Au<sub>2</sub>Mn in I4/mmm | r2SCAN | total magnetic moment: 4.17 μB/formula unit